{"compound": "orthorhombic MnInSi", "space_group": "Pnma, no. 62", "system": "in the MnAlSi lattice", "method": "r2SCAN", "computed band gap [eV]": 0.52}
{"compound": "monoclinic Pb2Cd2S3Te", "space_group": "Pm, no. 6", "system": "+1.5% strain applied along the [010] axis", "method": "HSE06", "computed band gap [eV]": 1.75}
{"compound": "orthorhombic SrAg2GeSe4", "space_group": "I222, no. 23", "method": "HSE06 with spin-orbit coupling", "computed band gap [eV]": 0.73}
{"compound": "InGa2P2As", "space_group": "I-4m2", "system": "at 0.5 GPa", "method": "GFN1-xTB (tight binding)", "lowest optical phonon at the zone centre (negative if imaginary) [cm⁻¹]": 61.07}
{"compound": "monoclinic ZnSnSbP", "space_group": "Cc, no. 9", "method": "HSE06", "volume [Å³ per atom]": 26.9}
{"compound": "monoclinic BiSbP2Te6", "space_group": "Cm, no. 8", "system": "-4.5% equibiaxial strain in (100)", "method": "rev-vdW-DF2", "density of states within about 0.2 eV of the Fermi level [states/eV per atom]": 0.068, "energy relative to the unstrained cell [meV/atom]": 26.76, "mean in-plane stress, positive in tension [GPa]": -3.154}
{"compound": "Cu5Zn4Ga", "space_group": "P4/mmm", "method": "r2SCAN", "interband ε2 (3 eV)": 12, "interband ε2 (5 eV)": 5.6}
{"compound": "tetragonal MnMoAl", "space_group": "P4/nmm, no. 129", "method": "WC", "remark": "doubtful: it includes the strain energy of another functional's geometry", "energy of formation [eV per atom]": -0.11}